When RbCdInBr6 (P312) is calculated with SevenNet-l3i5 (machine-learned potential), the volume is 38.8 Å^3/atom.
We ran DFT-r2SCAN on Ba12SrAu6 (Im-3) and found that its volume is 46.9 Å^3/atom.
When Sc4BiSb3S4 (I4mm) is calculated with DFT-HSE06, the volume is 22.7 Å^3/atom.
We ran DFT-r2SCAN on SrScAu2Ga2 (P-3m1) and found that its volume is 21.6 Å^3/atom.